First-principles data

Q: What does HSE06 + SOC give for holes in Mg4ZnSe5 [R3m]?
A: The maximum S²σ/τ at 300 K for abs(S) ≥ 100 μV/K is 2.5 ×10¹⁰ W/(m K² s) and the maximum S²σ/τ at 600 K for abs(S) ≥ 100 μV/K is 8.6 ×10¹⁰ W/(m K² s).